TPSS gives tetragonal RbKH2 in No. 123 a unit cell volume (4 atoms) of 101.4 Å³.
PBEsol predicts that cubic VIrCoSn in No. 216 has a unit cell volume (Z = 4) of 230.7 Å³.
r²SCAN predicts that trigonal LuCuS2 in No. 156 has a unit cell volume of 77.48 Å³ and a number of atoms in the cell of 4.
vdW-DF3-opt2 predicts that B2 LaMg in No. 221 has a unit cell volume (Z = 1) of 60.62 Å³.
PET-OMat-S (machine-learned potential) predicts that rhombohedral LiInS2 in No. 160 has a unit cell volume (hexagonal axes) of 281.3 Å³ and a number of atoms in the cell of 12.
r2SCAN+U+rVV10 gives SrPb2MnCl8 in P2/m a unit cell volume of 348.2 Å³, a number of formula units Z of 1 and a volume per atom of 29.02 Å³.
r²SCAN gives CaLaGaSn in Amm2 a unit cell volume (8 atoms) of 235.5 Å³.
r²SCAN gives cubic TiAl3 in No. 225 a unit cell volume (Z = 4) of 254.9 Å³ and a volume per atom of 15.93 Å³.
PBEsol gives MnP-type PdGe in No. 62 a unit cell volume of 126.6 Å³ and a number of formula units Z of 4.
r²SCAN predicts that hexagonal HoAgPb in No. 186 has a unit cell volume of 146.3 Å³, a number of formula units Z of 2 and a volume per atom of 24.39 Å³.
r²SCAN predicts that orthorhombic Pd3Ag in No. 44 has a unit cell volume (8 atoms) of 124.0 Å³.
r²SCAN gives orthorhombic La2UO6 in No. 71 a unit cell volume (Z = 2) of 254.5 Å³.
r2SCANh gives triclinic Cu16B15PSe16S16 in No. 1 a unit cell volume (64 atoms) of 1002 Å³ and a volume per atom of 15.65 Å³.
PBEsol predicts that Cs2AlH5 in P4/mmm has a unit cell volume of 151.5 Å³ and a number of formula units Z of 1.
r2SCAN+rVV10 gives LiSnTa2S4 in P-3m1 a unit cell volume of 142.9 Å³ and a number of formula units Z of 1.
PBE+D3 gives rhombohedral Ba2HgAl2O6 in No. 166 a unit cell volume (hexagonal axes, 33 atoms) of 566.5 Å³.